crystal  space group  system  theory  remark  result
Ta-Ir-Cu compound TaIrCu  Imm2  -  r2SCAN meta-GGA  -  density of states at the Fermi level 0.50 per eV per atom
Ta-Pt-Pd compound Ta₂PtPd  Cmmm  +0.5% biaxial strain in the (001) plane  optB88-vdW  without LO-TO splitting  maximum zone-center phonon frequency (no LO-TO splitting) 193 cm⁻¹
YCoO3  Pnma  Cl on O's site, site 8d at 0.2 0.55 0.69, in equilibrium with the phases into which the crystal would decompose  r²SCAN with HSE06 band edges  -  midgap formation energy 2.83 eV
magnesium bichromate (MgCr₂O₇)  Pa3̄  -  r2SCAN meta-GGA  -  bulk elastic modulus 40 GPa
Hf₃NiAl₃Ge₂ (hafnium nickel aluminum germanide)  P6̄2m  -  r2SCAN meta-GGA  -  volume-normalised absorption cross-section of a small spherical particle in water over 400–700 nm 11 μm²/μm³; volume-normalised absorption cross-section of a small spherical particle in water over 700–1350 nm 4.3 μm²/μm³
film of PtGe₂(010) on AlN(101̄0)  -  -  r²SCAN+rVV10 with HSE06 band edges  this method failed a lab check: a barrier's change between two metals on one substrate  n-type Schottky barrier height 2.98 eV; p-type Schottky barrier height 2.67 eV
RbSnBrF₂  P2₁/m  -  r²SCAN+rVV10  -  hole mass along the a-axis 0.49 m_e; hole effective mass along the b axis 5.9 m_e
CO2  P42/mnm  -  r2SCAN meta-GGA  -  enthalpy of formation 0.13 eV atom⁻¹
NiI₂F₂  Cmmm  -  r²SCAN+U+rVV10  -  DOS at E_F with SOC 0.58 per eV per atom
La2Ag3Al5  Ibam  -  r2SCAN meta-GGA  -  Al 3p orbital occupancy per atom 2.3; occupied Al 3p band center relative to the Fermi level -2.57 eV
Rb₂ZnMnF₆ (rubidium zinc manganese fluoride)  Fm3̄m  -  r²SCAN+U shifted to the HSE06 gap  -  absorption threshold for vertical transitions at α = 10 μm⁻¹ 7.19 eV; absorption coefficient at 589 nm from direct transitions 0.00 per μm; limiting efficiency of a 0.5-micrometre-thick solar cell based on the direct absorption spectrum 0.0 %
Os3Ge4As3  Im-3m  temperature: 300  r²SCAN+rVV10  -  κ_ph ∥ c (300 K, BTE, r2SCAN) 13.43 W/m·K